1. Ga4GeSb2Te (space group I-42m): r2SCAN + SOC valence split off energy 0.61 eV, valence spin splitting 0.00 meV, valence spin splitting coefficient α 0.07 eV Å, conduction spin splitting 0.00 meV, conduction spin splitting coefficient α 0.08 eV Å